Calculated properties

Se4 Zr5 (#87) by r²SCAN -> volume of the unit cell 400.3 Å³, number of formula units Z 2
lead bismuth oxyiodide (PbBiO$_{2}$I) (#107) by r2SCAN+rVV10 -> unit cell volume 220.9 Å³, number of formula units Z 2
Ga2 In4 Mg5 O24 P4 (#12) by r2SCAN+rVV10 -> conventional cell volume (Z = 2) 844.7 Å³, volume per atom 10.83 Å³
B4 S1 Sc2 Zr1 (#187) by r²SCAN -> cell volume V 94.88 Å³, number of atoms in the cell 8, volume per atom 11.86 Å³
Co3 Mn2 Zn1 (#164) by SOGGA -> cell volume V (Z = 2) 130.7 Å³
zeta-Nb$_{4}$C$_{3}$ by HSE06 -> unit cell volume (hexagonal axes, 21 atoms) 257.7 Å³, volume per atom 12.27 Å³
Mg3Cd5O8 (Pm) by SevenNet-0 (machine-learned potential) -> unit-cell volume 242.6 Å³, number of formula units Z 1
Co1 Ti1 (#62) by HSE06 -> unit cell volume 103.3 Å³, number of atoms in the cell 8